Calculated properties

r2SCAN gives MgCd5S6 in Cm (-1.2% biaxial strain parallel to (010)) a longest Cd–neighbour distance in the first coordination sphere of 2.545 Å and an ε⊥ (normal to the (010) plane) of 1.238 %.